formula & symmetry & method & result \\
\hline
hexagonal yttrium disilicide & - & r2SCAN+rVV10 & unit cell volume 56.99 Å³; number of formula units Z 1; volume per atom 19.00 Å³ \\
V-phase AlSc₂Si₂ & - & r2SCAN+rVV10 & conventional cell volume 172.3 Å³; number of formula units Z 2; volume per atom 17.23 Å³ \\
MoNbS₄ & Cm & DFT-LDA & unit-cell volume (12 atoms) 207.4 Å³ \\
rock-salt titanium mononitride & Fm3̄m & PET-MAD-S 1.6 (machine-learned potential) & volume of the unit cell (8 atoms) 76.31 Å³ \\
As₄GaIn₃ & P2/m & PET-OMAD-S (machine-learned potential) & unit cell volume 176.5 Å³; number of formula units Z 1; volume per atom 22.06 Å³ \\
MgO₆ScTi₂ & R3 & r2SCAN+rVV10 & cell volume V (hexagonal axes, Z = 3) 315.6 Å³; volume per atom 10.52 Å³ \\
Rh₃Th & Pm3̄m & RPBE & unit cell volume 71.68 Å³; number of atoms in the cell 4 \\
Ag₂HfIn & Fm3̄m & r2SCAN-L & unit cell volume (16 atoms) 307.7 Å³ \\